First-principles data

- NiRhAs4 (#14): DFT (r2SCAN) energy above hull (E_hull) 90 meV atom⁻¹, crystal binding energy relative to isolated atoms 3.93 eV/atom, electronic DOS g(EF) 0.37 per eV per atom, bare linear specific-heat coefficient γb 5.22 mJ/(mol K²), D_calc 7.62 g/cm3
- Ca3Rh8B6 (Fmmm): DFT (r2SCAN) energy above hull (E_hull) 0.0 meV atom⁻¹, crystal binding energy relative to isolated atoms 5.81 eV/atom, electronic DOS g(EF) 0.27 per eV per atom, bare linear specific-heat coefficient γb 10.7 mJ/(mol K²), D_calc 7.36 g/cm3
- Sr3Pd2Sn7 (#65): DFT (r2SCAN) energy above hull (E_hull) 34 meV atom⁻¹, crystal binding energy relative to isolated atoms 3.64 eV/atom, electronic DOS g(EF) 0.45 per eV per atom, bare linear specific-heat coefficient γb 12.8 mJ/(mol K²), D_calc 6.68 g/cm3, E_form (SOC) -0.600 eV/atom
- La3Ir4Si4 (#71): DFT (r2SCAN) energy above hull (E_hull) 31 meV atom⁻¹, crystal binding energy relative to isolated atoms 6.44 eV/atom, electronic DOS g(EF) 0.50 per eV per atom, bare linear specific-heat coefficient γb 13.1 mJ/(mol K²), D_calc 10 g/cm3, E_form (SOC) -1.071 eV/atom